Calculated properties

Pt3ZrTeSe7 [#156] | r²SCAN+D3(BJ) | unit-cell edge length a 3.775 Å | c-axis length 22.15 Å | density 8.242 g cm⁻³ | average nearest-neighbor distance 2.577 Å | minimum distance from Se to its nearest neighbors 2.519 Å | first-shell Se bond distance (max.) 2.693 Å
NaCe2N3 [#71] | r²SCAN | c-axis electron effective mass 10 m₀ | electron m* (∥ a) 28 m₀ | effective mass of electrons along the crystallographic b axis 29 m₀
La2Pd2Bi [P4/mbm], neutral La vacancy, 30-atom cell | HISS | mean density of states in a window of roughly ±0.4 eV centred on EF 0.463 states/eV per atom
NiB12H12 [#15] | r²SCAN+rVV10 | magnetization M 0.08 Bohr magnetons per atom
NaY(BH4)4 [Cmcm], holes | r²SCAN with spin–orbit coupling | S at carrier concentration 1e+18 cm⁻³ and T = 600 K 792 μV K⁻¹ | S at carrier concentration 1e+19 cm⁻³ and T = 600 K 594 μV K⁻¹ | S at carrier concentration 1e+20 cm⁻³ and T = 600 K 395 μV K⁻¹ | S at carrier concentration 1e+21 cm⁻³ and T = 600 K 194 μV K⁻¹
Ce2SnS5 [#55], 119Sn Mössbauer spectroscopy | r²SCAN | ΔEQ(Sn) -0.28 mm/s
B3P2N [P3m1] | LDA | reciprocal of the direction-averaged inverse hole effective mass 0.384 m₀
La2CuZn3Al4 [#115] | r²SCAN | bulk modulus B0 81 GPa
a-HfTaSiOx (Hf:Ta:Si = 58:30:12) | r²SCAN+rVV10 (remark: a learned potential made the glass) | κ_min (Cahill-Pohl, 300 K) 0.84 W/(m K) | high-temperature k_min from the Cahill model 0.92 W/(m K) | longitudinal sound velocity 4.35 km s⁻¹ | shear wave velocity 2.40 km s⁻¹
KCe2PaO6(O2) [#10] | r²SCAN | energy separation ΔE to the next valence band 0.69 eV
Sc2CoPt3Ag2 [Fmmm] | PBEsol+DMFT | long-time d-shell moment in the paramagnet (maximum over sites) 0.760 μ_B | maximum short-time (τ = 0) d-shell moment 1.518 μ_B | QP mass enhancement 2.003
Cu2CaGeS2Se2 [#5] | TASK | calculated Eg^dir 1.947 eV
amorphous Si64Y30Ti6 oxynitride with 40% N | a learned potential | density 3.623 g cm⁻³ | atom density 78.153 atoms/nm³ | coordination number averaged over all cations 4.822
CmCO [#12] | HSE06 | calculated direct band gap 3.85 eV | calculated E_gap with SO coupling 3.36 eV
CaHfZnSb3 [#11] | r²SCAN+rVV10 | worst-axis ρ0λ 67.4 ×10⁻¹⁶ Ω m²
Fr4HfS4 [#121] | r²SCAN+rVV10 | first-neighbor distance r(Hf–S) 2.39 Å | first-neighbor distance r(Fr–S) 3.58 Å